{"formula": "Ba2V4Te3O18", "sg": "C2/c, monoclinic", "xc": "rev-vdW-DF2", "unit cell volume [Å³]": 1625, "number of formula units Z": 4}
{"formula": "SrNiIn", "sg": "Pnma", "xc": "SevenNet-l3i5 (machine-learned potential)", "unit cell volume [Å³]": 287.0, "number of formula units Z": 4}